First-principles data

Formula  Space group  Theory  Spin splitting ΔEVB [meV]  Valence-band spin-splitting strength αv [eV Å]  Spin-splitting energy ΔE (CB) [meV]  Conduction-band spin-splitting constant α [eV Å]
monoclinic C₂₀H₂₈Na₂O₂₆Zn  C2/m  r2SCAN + spin-orbit coupling  0.00  0.00  0.00  0.00